First-principles data

When Ga₂Ca₃Ge₃O₁₂ garnet is calculated with GGA-PBEsol, the cell volume V is 1838 Å³ and the number of atoms in the cell is 160.
We ran Stillinger-Weber (force field) on CdHgTe2 (space group Pmn21) and found that its volume of the unit cell is 270.7 Å³, its number of atoms in the cell is 8 and its volume per atom is 33.84 Å³.